Computed values

Within PET-OMAD-S+D3(BJ) (machine-learned potential), Cd₂Cu₂Ba₂S₅ (space group C2/m, no. 12) is found to have a volume of the unit cell of 464.8 Å³ and a number of formula units Z of 2.
ordered In₀.₄Al₀.₆Sb (space group R3m, no. 160) was studied in HISS, where its cell volume V (hexagonal axes) equals 932.1 Å³ and its number of atoms in the cell equals 30.
Sb3SeS3 (space group P-1) was studied in r2SCAN+D4, where its volume of the unit cell (Z = 2) equals 393.5 Å³.
Within r2SCAN+SOC, AgScSe₂ (space group P2₁2₁2₁, no. 19) is found to have a unit cell volume (16 atoms) of 357.2 Å³.
Within DFT (PBEsol), Nb₃Ta₂CN₄ (space group Amm2, no. 38) is found to have a volume of the conventional unit cell of 215.1 Å³, a number of atoms in the cell of 20 and a volume per atom of 10.76 Å³.
Within r2SCAN+SOC, ordered InP₀.₇₅Sb₀.₂₅ (space group Pmm2, no. 25) is found to have a conventional cell volume of 222.7 Å³, a number of atoms in the cell of 8 and a volume per atom of 27.84 Å³.
Within DFT (PBE), TaCo₂O₄ (space group Imma, no. 74) is found to have a volume of the unit cell (Z = 4) of 320.8 Å³.
Within MACE-MPA-0 (machine-learned potential), Al₂TiBi₃O₉ (space group P3̄m1, no. 164) is found to have a unit cell volume of 172.1 Å³ and a number of atoms in the cell of 15.
Within rev-vdW-DF2, Fe8S4Te3Se (space group I4mm) is found to have a cell volume (32 atoms) of 585.1 Å³.
Within DFT-LDA, V₂TiHfO₈ (space group Imm2, no. 44) is found to have a volume of the conventional unit cell (24 atoms) of 246.2 Å³ and a volume per atom of 10.26 Å³.
bismuth antimonide (space group P2/m, no. 10) was studied in PET-MAD-S 1.6 (machine-learned potential), where its unit-cell volume (12 atoms) equals 411.5 Å³.
Within rev-vdW-DF2, NiO₈Cl₂ (space group R3̄, no. 148) is found to have a volume of the conventional unit cell (hexagonal axes) of 415.9 Å³, a number of atoms in the cell of 33 and a volume per atom of 12.60 Å³.
ordered In₀.₄Ga₀.₆N (space group C2, no. 5) was studied in r2SCAN meta-GGA, where its unit cell volume equals 258.2 Å³ and its number of atoms in the cell equals 20.
Co7Ge (space group C2/m) was studied in r2SCAN meta-GGA, where its unit cell volume equals 359.7 Å³ and its number of formula units Z equals 4.
Within optB88-vdW, K4Si23 (space group Pm-3n) is found to have a unit-cell volume (Z = 2) of 1106 Å³.
VAl (space group P21/m) was studied in r2SCAN+rVV10+SOC, where its cell volume V (4 atoms) equals 55.98 Å³.
cubic Laves phase Rh₂La was studied in HSE06 hybrid DFT, where its cell volume V (24 atoms) equals 442.3 Å³.
ZnCu₂SiSeS₃ (space group Pc, no. 7) was studied in r2SCAN meta-GGA, where its volume of the conventional unit cell equals 298.6 Å³ and its number of atoms in the cell equals 16.
Within PET-MAD-S 1.6 (machine-learned potential), Rb5Cl4I (space group P4/mmm) is found to have a cell volume V of 379.4 Å³ and a number of formula units Z of 1.
Within PET-OMat-S (machine-learned potential), cubic perovskite cesium manganese chloride is found to have a unit cell volume of 137.0 Å³ and a number of atoms in the cell of 5.
α-GeSe (space group Pnma) was studied in PET-OMATPES (a learned potential that was trained on r2SCAN), at its own relaxed structure and not DFT's, where its unit cell volume equals 196.6 Å³, its number of atoms in the cell equals 8 and its volume per atom equals 24.57 Å³.
IrCsP (space group P4/nmm, no. 129) was studied in vdW-DF3-opt2, where its volume of the unit cell equals 183.4 Å³ and its number of formula units Z equals 2.
Within DFT (PBEsol), sodium lanthanum titanate (space group I4̄2m, no. 121) is found to have a volume of the unit cell (20 atoms) of 229.1 Å³.
GaIn₄Te₃Se₂ (space group R3m, no. 160) was studied in PET-MAD-S 1.6 (machine-learned potential), where its volume of the unit cell (hexagonal axes) equals 822.5 Å³ and its number of atoms in the cell equals 30.
Se₆Br₃Cl (space group P1, no. 1) was studied in r2SCAN+D4, where its volume of the conventional unit cell equals 294.1 Å³, its number of formula units Z equals 1 and its volume per atom equals 29.41 Å³.
Mo₂V (space group P2₁/m, no. 11) was studied in r2SCAN meta-GGA, where its unit cell volume equals 89.20 Å³, its number of formula units Z equals 2 and its volume per atom equals 14.87 Å³.
Within HSE06 hybrid DFT, InPOTeSe₂ (space group P1, no. 1) is found to have a unit cell volume (6 atoms) of 172.8 Å³ and a volume per atom of 28.80 Å³.
In₆Sb₃Te₂Se (space group C2/m, no. 12) was studied in PET-MAD-S 1.6 (machine-learned potential), where its cell volume V equals 675.5 Å³ and its number of atoms in the cell equals 24.
Within r2SCAN meta-GGA, OsC₃O₃Cl₂ (space group P3₁, no. 144) is found to have a unit-cell volume of 639.4 Å³ and a number of atoms in the cell of 27.
Within r2SCAN meta-GGA, GaNb₆Ge (space group Pm3̄, no. 200) is found to have a volume of the conventional unit cell of 136.8 Å³ and a number of atoms in the cell of 8.
calcite-type VBO3 (space group R-3c) was studied in r2SCAN+U, where its cell volume (hexagonal axes, 30 atoms) equals 270.0 Å³.
ZnCs₂F₄ (space group I4/mmm, no. 139) was studied in SCAN+rVV10, where its conventional cell volume (14 atoms) equals 256.8 Å³.